Calculated properties

At the AM05 level, CoPd2PtGe8 in #5 shows an electronic DOS in a window of about ±0.4 eV centered on the Fermi energy of 0.341 states/eV per atom.
At the WC level, substitutional La (12-fold site) in A15 tungsten (12.5% La-doped) shows an electronic DOS in a window of about ±0.4 eV centered on the Fermi energy of 0.955 states/eV per atom.